Crystal; Space group; Method; Result
InSbSe2; #166; r2SCAN+rVV10; "ΔE_hull 162 meV atom⁻¹; E_coh 3.04 eV per atom; DOS at EF 0.04 per eV per atom; bare Sommerfeld coefficient 0.40 mJ/(mol K²); calculated density 6.15 g cm⁻³; heat of formation with spin-orbit effects included -0.319 eV per atom"
Al4Zn3Ba2Si; #115; DFT (r2SCAN); "ΔE_hull 46 meV atom⁻¹; E_coh 3.02 eV per atom; DOS at EF 0.32 per eV per atom; bare Sommerfeld coefficient 7.5 mJ/(mol K²); calculated density 4.56 g cm⁻³"
Ir5MgSc2B2; #127; DFT (r2SCAN); "ΔE_hull 0.0 meV atom⁻¹; E_coh 6.63 eV per atom; DOS at EF 0.31 per eV per atom; bare Sommerfeld coefficient 7.3 mJ/(mol K²); calculated density 13.45 g cm⁻³; heat of formation with spin-orbit effects included -0.837 eV per atom"
AlNi14Fe; #38; DFT (r2SCAN); "ΔE_hull 66 meV atom⁻¹; E_coh 4.66 eV per atom; DOS at EF 1.05 per eV per atom; bare Sommerfeld coefficient 39.7 mJ/(mol K²); calculated density 8.74 g cm⁻³"
GaZn3Th; #107; DFT (r2SCAN); "ΔE_hull 0.0 meV atom⁻¹; E_coh 3.08 eV per atom; DOS at EF 0.30 per eV per atom; bare Sommerfeld coefficient 3.60 mJ/(mol K²); calculated density 8.91 g cm⁻³; heat of formation with spin-orbit effects included -0.447 eV per atom"
In8Pd4La; #139; DFT (r2SCAN); "ΔE_hull 64 meV atom⁻¹; E_coh 3.58 eV per atom; DOS at EF 0.32 per eV per atom; bare Sommerfeld coefficient 9.9 mJ/(mol K²); calculated density 9.15 g cm⁻³"
InRu2La6; #12; DFT (r2SCAN); "ΔE_hull 60 meV atom⁻¹; E_coh 4.63 eV per atom; DOS at EF 0.92 per eV per atom; bare Sommerfeld coefficient 19.62 mJ/(mol K²); calculated density 7.20 g cm⁻³"
Ti3FeRh4; C2/m; DFT (r2SCAN); "ΔE_hull 26 meV atom⁻¹; E_coh 5.77 eV per atom; DOS at EF 0.63 per eV per atom; bare Sommerfeld coefficient 11.92 mJ/(mol K²); calculated density 8.87 g cm⁻³"
Pt2RhNi; #139; DFT (r2SCAN); "ΔE_hull 24 meV atom⁻¹; E_coh 5.43 eV per atom; DOS at EF 1.14 per eV per atom; bare Sommerfeld coefficient 10.72 mJ/(mol K²); calculated density 16.43 g cm⁻³; heat of formation with spin-orbit effects included -0.068 eV per atom"
Au4Ba3; #63; DFT (r2SCAN); "ΔE_hull 40 meV atom⁻¹; E_coh 3.59 eV per atom; DOS at EF 0.62 per eV per atom; bare Sommerfeld coefficient 10.15 mJ/(mol K²); calculated density 9.27 g cm⁻³; heat of formation with spin-orbit effects included -0.743 eV per atom"
GaMoZr; #74; DFT (r2SCAN); "ΔE_hull 89 meV atom⁻¹; E_coh 5.11 eV per atom; DOS at EF 0.73 per eV per atom; bare Sommerfeld coefficient 5.16 mJ/(mol K²); calculated density 8.09 g cm⁻³"
Ga2PtLa8; #12; DFT (r2SCAN); "ΔE_hull 39 meV atom⁻¹; E_coh 4.38 eV per atom; DOS at EF 0.79 per eV per atom; bare Sommerfeld coefficient 20.4 mJ/(mol K²); calculated density 7.10 g cm⁻³; heat of formation with spin-orbit effects included -0.487 eV per atom"
Ga3Pd2Ce; #191; DFT (r2SCAN); "ΔE_hull 13 meV atom⁻¹; DOS at EF 0.53 per eV per atom; bare Sommerfeld coefficient 7.50 mJ/(mol K²); calculated density 8.67 g cm⁻³"
Cu2PdAl; F-43m; DFT (r2SCAN); "ΔE_hull 74 meV atom⁻¹; E_coh 4.26 eV per atom; DOS at EF 0.31 per eV per atom; bare Sommerfeld coefficient 2.92 mJ/(mol K²); calculated density 8.36 g cm⁻³"
Na3Pu2F8; Cmmm; r2SCAN+U; "ΔE_hull 72 meV atom⁻¹; DOS at EF 0.41 per eV per atom; bare Sommerfeld coefficient 12.7 mJ/(mol K²); calculated density 6.47 g cm⁻³; density of states at the Fermi level with spin-orbit coupling 0.38 per eV per atom"
In2Pd2Sr; #129; DFT (r2SCAN); "ΔE_hull 23 meV atom⁻¹; E_coh 3.65 eV per atom; DOS at EF 0.48 per eV per atom; bare Sommerfeld coefficient 5.65 mJ/(mol K²); calculated density 7.49 g cm⁻³"
Cu2RuY8; #12; DFT (r2SCAN); "ΔE_hull 32 meV atom⁻¹; E_coh 4.44 eV per atom; DOS at EF 0.64 per eV per atom; bare Sommerfeld coefficient 16.6 mJ/(mol K²); calculated density 5.50 g cm⁻³"
WNi8Pt3; Pm; DFT (r2SCAN); "ΔE_hull 85 meV atom⁻¹; E_coh 5.23 eV per atom; DOS at EF 0.89 per eV per atom; bare Sommerfeld coefficient 25.2 mJ/(mol K²); calculated density 13.85 g cm⁻³; heat of formation with spin-orbit effects included -0.036 eV per atom"
SnInZn2Sr; #107; DFT (r2SCAN); "ΔE_hull 41 meV atom⁻¹; E_coh 2.46 eV per atom; DOS at EF 0.23 per eV per atom; bare Sommerfeld coefficient 2.65 mJ/(mol K²); calculated density 6.18 g cm⁻³; heat of formation with spin-orbit effects included -0.379 eV per atom"
ZrLaBa2O6; #12; DFT (r2SCAN); "ΔE_hull 127 meV atom⁻¹; E_coh 6.26 eV per atom; DOS at EF 0.66 per eV per atom; bare Sommerfeld coefficient 15.6 mJ/(mol K²); calculated density 5.93 g cm⁻³"
Mn6MgP4; #187; DFT (r2SCAN); "ΔE_hull 25 meV atom⁻¹; E_coh 3.72 eV per atom; DOS at EF 0.41 per eV per atom; bare Sommerfeld coefficient 10.6 mJ/(mol K²); calculated density 5.62 g cm⁻³"
Y4SbSe3; #139; r2SCAN+rVV10; "ΔE_hull 14 meV atom⁻¹; E_coh 5.41 eV per atom; DOS at EF 0.46 per eV per atom; bare Sommerfeld coefficient 8.56 mJ/(mol K²); calculated density 5.88 g cm⁻³; heat of formation with spin-orbit effects included -1.873 eV per atom"
Ru4Nb3Zr; #47; DFT (r2SCAN); "ΔE_hull 81 meV atom⁻¹; E_coh 6.60 eV per atom; DOS at EF 1.05 per eV per atom; bare Sommerfeld coefficient 19.68 mJ/(mol K²); calculated density 9.93 g cm⁻³"
Ca5SrBa5; #187; DFT (r2SCAN); "ΔE_hull 75 meV atom⁻¹; E_coh 1.97 eV per atom; DOS at EF 0.74 per eV per atom; bare Sommerfeld coefficient 19.2 mJ/(mol K²); calculated density 2.54 g cm⁻³"
Zr6C2ON3; #12; DFT (r2SCAN); "ΔE_hull 11 meV atom⁻¹; E_coh 7.37 eV per atom; DOS at EF 0.23 per eV per atom; bare Sommerfeld coefficient 6.6 mJ/(mol K²); calculated density 7.00 g cm⁻³"
Ga3Cu5La2; #72; DFT (r2SCAN); "ΔE_hull 50 meV atom⁻¹; E_coh 3.95 eV per atom; DOS at EF 0.72 per eV per atom; bare Sommerfeld coefficient 17.0 mJ/(mol K²); calculated density 7.42 g cm⁻³"
AuCuPd2Ti; #11; DFT (r2SCAN); "ΔE_hull 47 meV atom⁻¹; E_coh 4.46 eV per atom; DOS at EF 0.59 per eV per atom; bare Sommerfeld coefficient 7.00 mJ/(mol K²); calculated density 11.67 g cm⁻³; heat of formation with spin-orbit effects included -0.429 eV per atom"
Ga3RhNi2Ti3; #189; DFT (r2SCAN); "ΔE_hull 26 meV atom⁻¹; E_coh 4.78 eV per atom; DOS at EF 0.45 per eV per atom; bare Sommerfeld coefficient 9.45 mJ/(mol K²); calculated density 7.54 g cm⁻³"
Ni2Pd6Pt; C2/m; DFT (r2SCAN); "ΔE_hull 31 meV atom⁻¹; E_coh 4.41 eV per atom; DOS at EF 0.90 per eV per atom; bare Sommerfeld coefficient 19.08 mJ/(mol K²); calculated density 12.36 g cm⁻³; heat of formation with spin-orbit effects included -0.011 eV per atom"
Pb2NaCs3F9; #164; DFT (r2SCAN); "ΔE_hull 27 meV atom⁻¹; E_coh 3.82 eV per atom; DOS at EF 0.23 per eV per atom; bare Sommerfeld coefficient 8.2 mJ/(mol K²); calculated density 5.57 g cm⁻³; heat of formation with spin-orbit effects included -2.663 eV per atom"
AuLaTe; #129; r2SCAN+rVV10; "ΔE_hull 72 meV atom⁻¹; E_coh 4.82 eV per atom; DOS at EF 0.06 per eV per atom; bare Sommerfeld coefficient 0.42 mJ/(mol K²); calculated density 8.92 g cm⁻³; heat of formation with spin-orbit effects included -1.285 eV per atom"
Ru2TlO8; #12; DFT (r2SCAN); "ΔE_hull 92 meV atom⁻¹; E_coh 4.16 eV per atom; DOS at EF 0.60 per eV per atom; bare Sommerfeld coefficient 15.5 mJ/(mol K²); calculated density 4.74 g cm⁻³; heat of formation with spin-orbit effects included -0.744 eV per atom"